First-principles data

At the r2SCAN meta-GGA level, LaCu2Zn5 (Immm) shows a permittivity at 633 nm (ε1) of -14 and a permittivity at 633 nm (ε2) of 15. According to r2SCAN meta-GGA, rhombohedral Ag₃TeS (R3̄, #148) has a permittivity at 633 nm (ε1) of 8.5 and a permittivity at 633 nm (ε2) of 4.4. According to r2SCAN meta-GGA, Zr3Cu (P4/mmm) has a permittivity at 633 nm (ε1) of -9.1 and a permittivity at 633 nm (ε2) of 22. At the r2SCAN meta-GGA level, tetragonal Ca₄PdPt₃ (P4/mmm, #123) shows a permittivity at 633 nm (ε1) of -16 and a permittivity at 633 nm (ε2) of 13. According to r2SCAN meta-GGA, tetragonal MgPt₂Ag (P4/mmm, #123) has a permittivity at 633 nm (ε1) of -5.4 and a permittivity at 633 nm (ε2) of 16. According to r2SCAN meta-GGA, tetragonal Nd₂Ni₂Cd (P4/mbm, #127) has a permittivity at 633 nm (ε1) of -5.0 and a permittivity at 633 nm (ε2) of 22. At the r2SCAN meta-GGA level, rhombohedral Pd₆Ag₂BAs (R3̄, #148) shows a permittivity at 633 nm (ε1) of 0.70 and a permittivity at 633 nm (ε2) of 21. At the r2SCAN meta-GGA level, tetragonal Sr₂Pd₄Sn₃Bi (P4̄m2, #115) shows a permittivity at 633 nm (ε1) of -9.3 and a permittivity at 633 nm (ε2) of 8.8. At the r2SCAN meta-GGA level, hexagonal BaPuN₂ (P6₃/mmc, #194) shows a permittivity at 633 nm (ε1) of 5.8 and a permittivity at 633 nm (ε2) of 7.7. According to r2SCAN+rVV10, rhombohedral Ba₄Pt₂Br (R3̄m, #166) has a permittivity at 633 nm (ε1) of -0.80 and a permittivity at 633 nm (ε2) of 3.5. At the r2SCAN meta-GGA level, Ba2Au4SnGe3 (P-4m2) shows a permittivity at 633 nm (ε1) of -3.2 and a permittivity at 633 nm (ε2) of 12. At the r2SCAN meta-GGA level, tetragonal Ba₂Pt₃ZnSi₄ (P4̄m2, #115) shows a permittivity at 633 nm (ε1) of -5.4 and a permittivity at 633 nm (ε2) of 16.